Formula  Symmetry  Theory  Result
PtMg$_2$Ca  #63  DFT-r2SCAN  Ca 3d PDOS at E$_F$ (states/eV/Ca atom) 0.57; Pt 5d PDOS at E$_F$ (states/eV/Pt atom) 0.15
FeZr$_3$Ge$_3$  #12  DFT-r2SCAN  Zr 4d PDOS at E$_F$ (states/eV/Zr atom) 0.54; Fe 3d PDOS at E$_F$ (states/eV/Fe atom) 0.71; Ge 4s PDOS at E$_F$ (states/eV/Ge atom) 0.006; Ge 4p PDOS at E$_F$ (states/eV/Ge atom) 0.084
ordered IrSn$_{0.5}$Si$_{0.5}$  #59  DFT-r2SCAN  Ir 5d PDOS at E$_F$ (states/eV/Ir atom) 0.25; Sn 5s PDOS at E$_F$ (states/eV/Sn atom) 0.038; Sn 5p PDOS at E$_F$ (states/eV/Sn atom) 0.18; Si 3p PDOS at E$_F$ (states/eV/Si atom) 0.13
Au$_2$ZrMg  #225  DFT-r2SCAN  Zr 4d PDOS at E$_F$ (states/eV/Zr atom) 1.10; Au 5d PDOS at E$_F$ (states/eV/Au atom) 0.10
Pd$_{13}$Fe  #12  DFT-r2SCAN  Fe 3d PDOS at E$_F$ (states/eV/Fe atom) 0.36; Pd 4d PDOS at E$_F$ (states/eV/Pd atom) 0.95
GdSb2  Cmce  r²SCAN+rVV10  Gd 5d PDOS at E$_F$ (states/eV/Gd atom) 0.14; Gd 4f PDOS at E$_F$ (states/eV/Gd atom) 0.033; Sb 5s PDOS at E$_F$ (states/eV/Sb atom) 0.022; Sb 5p PDOS at E$_F$ (states/eV/Sb atom) 0.25
Ca3Ag2In7  R-3m  DFT-r2SCAN  Ca 3d PDOS at E$_F$ (states/eV/Ca atom) 0.37; Ag 4d PDOS at E$_F$ (states/eV/Ag atom) 0.037; In 5s PDOS at E$_F$ (states/eV/In atom) 0.070; In 5p PDOS at E$_F$ (states/eV/In atom) 0.33
Al$_3$Pd$_2$MnTi$_3$  #189  DFT-r2SCAN  Ti 3d PDOS at E$_F$ (states/eV/Ti atom) 1.10; Mn 3d PDOS at E$_F$ (states/eV/Mn atom) 0.24; Pd 4d PDOS at E$_F$ (states/eV/Pd atom) 0.31; Al 3p PDOS at E$_F$ (states/eV/Al atom) 0.34
Zn$_2$Pt$_8$Nb  #12  DFT-r2SCAN  Nb 4d PDOS at E$_F$ (states/eV/Nb atom) 0.91; Pt 5d PDOS at E$_F$ (states/eV/Pt atom) 0.74; Zn 3d PDOS at E$_F$ (states/eV/Zn atom) 0.015
Ti3Pt4Zn2  C2/m  DFT-r2SCAN  Ti 3d PDOS at E$_F$ (states/eV/Ti atom) 1.36; Pt 5d PDOS at E$_F$ (states/eV/Pt atom) 0.28; Zn 3d PDOS at E$_F$ (states/eV/Zn atom) 0.008
PtMo$_2$  #141  DFT-r2SCAN  Mo 4d PDOS at E$_F$ (states/eV/Mo atom) 0.97; Pt 5d PDOS at E$_F$ (states/eV/Pt atom) 0.49
PtRhMo  #107  DFT-r2SCAN  Mo 4d PDOS at E$_F$ (states/eV/Mo atom) 0.85; Rh 4d PDOS at E$_F$ (states/eV/Rh atom) 0.69; Pt 5d PDOS at E$_F$ (states/eV/Pt atom) 0.39
Ru$_2$Ba$_2$Ge$_2$C  #12  DFT-r2SCAN  Ba 5d PDOS at E$_F$ (states/eV/Ba atom) 0.26; Ru 4d PDOS at E$_F$ (states/eV/Ru atom) 0.44; Ge 4s PDOS at E$_F$ (states/eV/Ge atom) 0.022; Ge 4p PDOS at E$_F$ (states/eV/Ge atom) 0.25; C 2p PDOS at E$_F$ (states/eV/C atom) 0.12
InCu$_5$Sr  #119  DFT-r2SCAN  Sr 4d PDOS at E$_F$ (states/eV/Sr atom) 0.59; Cu 3d PDOS at E$_F$ (states/eV/Cu atom) 0.081; In 5s PDOS at E$_F$ (states/eV/In atom) 0.073; In 5p PDOS at E$_F$ (states/eV/In atom) 0.42
Heusler SnHfPd$_2$  -  DFT-r2SCAN  Pd 4d PDOS at E$_F$ (states/eV/Pd atom) 0.20; Hf 5d PDOS at E$_F$ (states/eV/Hf atom) 0.71; Sn 5s PDOS at E$_F$ (states/eV/Sn atom) 0.023; Sn 5p PDOS at E$_F$ (states/eV/Sn atom) 0.23
tetragonal SmMn2Ge2  I4/mmm  DFT-r2SCAN  Sm 5d PDOS at E$_F$ (states/eV/Sm atom) 0.67; Mn 3d PDOS at E$_F$ (states/eV/Mn atom) 0.53; Ge 4s PDOS at E$_F$ (states/eV/Ge atom) 0.029; Ge 4p PDOS at E$_F$ (states/eV/Ge atom) 0.18
Rh$_2$Ni$_6$Co  #12  DFT-r2SCAN  Co 3d PDOS at E$_F$ (states/eV/Co atom) 1.00; Ni 3d PDOS at E$_F$ (states/eV/Ni atom) 0.99; Rh 4d PDOS at E$_F$ (states/eV/Rh atom) 1.00
Ga$_3$V$_{12}$Ge  #47  DFT-r2SCAN  V 3d PDOS at E$_F$ (states/eV/V atom) 1.27; Ga 4s PDOS at E$_F$ (states/eV/Ga atom) 0.019; Ga 4p PDOS at E$_F$ (states/eV/Ga atom) 0.25; Ge 4s PDOS at E$_F$ (states/eV/Ge atom) 0.016; Ge 4p PDOS at E$_F$ (states/eV/Ge atom) 0.18
YScZn  Pnma  DFT-r2SCAN  Y 4d PDOS at E$_F$ (states/eV/Y atom) 0.26; Sc 3d PDOS at E$_F$ (states/eV/Sc atom) 0.34; Zn 3d PDOS at E$_F$ (states/eV/Zn atom) 0.007
Rh$_6$NiFe$_3$  #11  DFT-r2SCAN  Fe 3d PDOS at E$_F$ (states/eV/Fe atom) 0.43; Ni 3d PDOS at E$_F$ (states/eV/Ni atom) 0.99; Rh 4d PDOS at E$_F$ (states/eV/Rh atom) 0.80
Zn$_8$Ca$_3$  #71  DFT-r2SCAN  Ca 3d PDOS at E$_F$ (states/eV/Ca atom) 0.70; Zn 3d PDOS at E$_F$ (states/eV/Zn atom) 0.007
Ba3Mg2Zn4  C2/m  DFT-r2SCAN  Ba 5d PDOS at E$_F$ (states/eV/Ba atom) 1.04; Zn 3d PDOS at E$_F$ (states/eV/Zn atom) 0.004
Sc3Hf2N4  C2/m  DFT-r2SCAN  Sc 3d PDOS at E$_F$ (states/eV/Sc atom) 0.35; Hf 5d PDOS at E$_F$ (states/eV/Hf atom) 0.66; N 2p PDOS at E$_F$ (states/eV/N atom) 0.066
Pt$_2$Pd$_3$Y  #166  DFT-r2SCAN  Y 4d PDOS at E$_F$ (states/eV/Y atom) 0.20; Pd 4d PDOS at E$_F$ (states/eV/Pd atom) 0.40; Pt 5d PDOS at E$_F$ (states/eV/Pt atom) 0.87
Rh$_6$CrTa  #123  DFT-r2SCAN  Ta 5d PDOS at E$_F$ (states/eV/Ta atom) 0.34; Cr 3d PDOS at E$_F$ (states/eV/Cr atom) 1.14; Rh 4d PDOS at E$_F$ (states/eV/Rh atom) 0.65
Sc4SiAsS2  P2/m  DFT-r2SCAN  Sc 3d PDOS at E$_F$ (states/eV/Sc atom) 0.38; Si 3p PDOS at E$_F$ (states/eV/Si atom) 0.10; As 4s PDOS at E$_F$ (states/eV/As atom) 0.002; As 4p PDOS at E$_F$ (states/eV/As atom) 0.061; S 3p PDOS at E$_F$ (states/eV/S atom) 0.044
Au$_3$CaSb  #14  DFT-r2SCAN  Ca 3d PDOS at E$_F$ (states/eV/Ca atom) 0.22; Au 5d PDOS at E$_F$ (states/eV/Au atom) 0.079; Sb 5s PDOS at E$_F$ (states/eV/Sb atom) 0.028; Sb 5p PDOS at E$_F$ (states/eV/Sb atom) 0.69
Pd$_{14}$CrTe  #123  DFT-r2SCAN  Cr 3d PDOS at E$_F$ (states/eV/Cr atom) 1.66; Pd 4d PDOS at E$_F$ (states/eV/Pd atom) 1.09; Te 5s PDOS at E$_F$ (states/eV/Te atom) 0.11; Te 5p PDOS at E$_F$ (states/eV/Te atom) 0.34
ZnMg$_2$Ba  #63  DFT-r2SCAN  Ba 5d PDOS at E$_F$ (states/eV/Ba atom) 1.13; Zn 3d PDOS at E$_F$ (states/eV/Zn atom) 0.004
MnZr$_3$Sc$_3$Te$_2$  #189  DFT-r2SCAN  Sc 3d PDOS at E$_F$ (states/eV/Sc atom) 0.77; Zr 4d PDOS at E$_F$ (states/eV/Zr atom) 0.77; Mn 3d PDOS at E$_F$ (states/eV/Mn atom) 0.42; Te 5s PDOS at E$_F$ (states/eV/Te atom) 0.003; Te 5p PDOS at E$_F$ (states/eV/Te atom) 0.045
Bi$_3$Pd$_4$Sr$_2$  #64  DFT-r2SCAN  Sr 4d PDOS at E$_F$ (states/eV/Sr atom) 0.20; Pd 4d PDOS at E$_F$ (states/eV/Pd atom) 0.23; Bi 6s PDOS at E$_F$ (states/eV/Bi atom) 0.044; Bi 6p PDOS at E$_F$ (states/eV/Bi atom) 0.42
Sc$_8$P$_3$OS$_3$  #166  DFT-r2SCAN  Sc 3d PDOS at E$_F$ (states/eV/Sc atom) 0.65; P 3p PDOS at E$_F$ (states/eV/P atom) 0.074; O 2p PDOS at E$_F$ (states/eV/O atom) 0.032; S 3p PDOS at E$_F$ (states/eV/S atom) 0.056